First-principles data

Mg1 N1 Zr3 (space group C2/m, no. 12) by r2SCAN → magnitude of the N quadrupole coupling constant 0.784 MHz, highest-frequency N NQR line 0.775 MHz
ordered Mg₀.₅Cd₀.₅O (space group I4̄2d, no. 122) by r2SCAN → minimum optical phonon frequency ω_min at the Γ point (imaginary modes negative) 101.9 cm^-1, average high-frequency dielectric constant 3.876, n_avg (long-wavelength limit, mean over directions) 1.969